Computed values

Calculations on Zn2NiO4 (space group Imma) with r2SCAN+U yield a largest local moment of 0.60 μ_B, a J<sub>s</sub> of 0.00 T, a magnitude of the spin polarisation of the Fermi-level density of states of 88 % and an energy of the lowest non-ferromagnetic order relative to the ferromagnetic state of 14 meV per magnetic atom. With r²SCAN, we obtain for CeCo2Si2 (space group I4/mmm) a largest local moment of 0.73 μ_B, a J<sub>s</sub> of 0.07 T and a magnitude of the spin polarisation of the Fermi-level density of states of 12 %. With HSE06, we obtain for LiCaCrF<sub>6</sub> (space group P-31c, No. 163) (remark: the magnetic order is undecided) a largest local moment of 2.43 μ_B, a J<sub>s</sub> of 0.31 T and an energy of the lowest non-ferromagnetic order relative to the ferromagnetic state of 0.0 meV per magnetic atom. With r²SCAN, we obtain for MgV2Si4O10F2 (space group C2/m) a largest local moment of 2.19 μ_B, a J<sub>s</sub> of 0.00 T and an energy of the lowest non-ferromagnetic order relative to the ferromagnetic state of -136 meV per magnetic atom. Calculations on KSrN<sub>4</sub> (space group C2/m, No. 12) with r2SCAN+rVV10 yield a largest local moment of 0.16 μ_B, a J<sub>s</sub> of 0.00 T, a magnitude of the spin polarisation of the Fermi-level density of states of 0.00 % and an energy of the lowest non-ferromagnetic order relative to the ferromagnetic state of -24 meV per magnetic atom. With r²SCAN, we obtain for Cu<sub>16</sub>CoGa<sub>15</sub>Se<sub>24</sub>S<sub>8</sub> (space group P1, No. 1) a largest local moment of 2.21 μ_B, a J<sub>s</sub> of 0.02 T, a magnitude of the spin polarisation of the Fermi-level density of states of 53 % and an energy of the lowest non-ferromagnetic order relative to the ferromagnetic state of 5 meV per magnetic atom. Calculations on GeIrO4 (space group Cmmm) with r²SCAN (remark: the magnetic order is undecided) yield a largest local moment of 0.36 μ_B, a J<sub>s</sub> of 0.00 T, a magnitude of the spin polarisation of the Fermi-level density of states of 0.00 % and an energy of the lowest non-ferromagnetic order relative to the ferromagnetic state of -4 meV per magnetic atom. Calculations on ZnCrN<sub>2</sub> (space group Pna2<sub>1</sub>, No. 33) with r²SCAN yield a largest local moment of 1.70 μ_B, a J<sub>s</sub> of 0.52 T, a magnitude of the spin polarisation of the Fermi-level density of states of 100 % and an energy of the lowest non-ferromagnetic order relative to the ferromagnetic state of 52.1 meV per magnetic atom. With r2SCAN+rVV10, we obtain for BeHfTe (space group P4/nmm, No. 129) a largest local moment of 0.35 μ_B, a J<sub>s</sub> of 0.00 T, a magnitude of the spin polarisation of the Fermi-level density of states of 0.00 % and an energy of the lowest non-ferromagnetic order relative to the ferromagnetic state of -6.3 meV per magnetic atom. Calculations on LiGe<sub>10</sub>MoTe<sub>8</sub>Se<sub>4</sub> (space group P3m1, No. 156) with r2SCAN+rVV10 (remark: the magnetic order is undecided) yield a largest local moment of 2.21 μ_B, a J<sub>s</sub> of 0.06 T and an energy of the lowest non-ferromagnetic order relative to the ferromagnetic state of -0.6 meV per magnetic atom. Calculations on Nb<sub>6</sub>FePt (space group Pm-3, No. 200) with r2SCAN+rVV10 yield a largest local moment of 2.61 μ_B, a J<sub>s</sub> of 0.00 T, a magnitude of the spin polarisation of the Fermi-level density of states of 0.00 % and an energy of the lowest non-ferromagnetic order relative to the ferromagnetic state of -112 meV per magnetic atom. Calculations on Li3NiFe4O8 (space group P-4m2) with r2SCAN+U yield a largest local moment of 3.95 μ_B, a J<sub>s</sub> of 0.00 T and an energy of the lowest non-ferromagnetic order relative to the ferromagnetic state of -103 meV per magnetic atom. Calculations on Sc3As2 (space group Pnma) with r²SCAN (remark: the magnetic order is undecided) yield a largest local moment of 0.17 μ_B, a J<sub>s</sub> of 0.10 T, a magnitude of the spin polarisation of the Fermi-level density of states of 5 % and an energy of the lowest non-ferromagnetic order relative to the ferromagnetic state of 3 meV per magnetic atom. Calculations on NiSc<sub>2</sub>O<sub>4</sub> (space group Pnma, No. 62) with r2SCAN+U (remark: the magnetic order is undecided) yield a largest local moment of 1.67 μ_B, a J<sub>s</sub> of 0.00 T and an energy of the lowest non-ferromagnetic order relative to the ferromagnetic state of 0.0 meV per magnetic atom. Calculations on Ni<sub>3</sub>TiTe<sub>5</sub> (space group P2<sub>1</sub>/m, No. 11) with r2SCAN+rVV10 (remark: the magnetic order is undecided) yield a largest local moment of 0.11 μ_B, a J<sub>s</sub> of 0.02 T, a magnitude of the spin polarisation of the Fermi-level density of states of 3 % and an energy of the lowest non-ferromagnetic order relative to the ferromagnetic state of 2 meV per magnetic atom. Calculations on A15 V<sub>3</sub>Ge (space group Pm-3n, No. 223) with r²SCAN (remark: the magnetic order is undecided) yield a largest local moment of 0.12 μ_B, a J<sub>s</sub> of 0.11 T, a magnitude of the spin polarisation of the Fermi-level density of states of 33 % and an energy of the lowest non-ferromagnetic order relative to the ferromagnetic state of 1 meV per magnetic atom.